## Bi4Te3S3 in R3m
perturbation theory (r²SCAN) results
optical dielectric constant (AMSET input): 16.2

## cubic ZnIr2Se4 in Fd-3m, temperature: 600, bands: hse06, carriers: electrons, doping: 19
perturbation theory (r²SCAN) results
optical dielectric constant (AMSET input): 12.4

## orthorhombic RbCu2TaTe4 in Ama2
perturbation theory (r²SCAN) results
optical dielectric constant (AMSET input): 6.9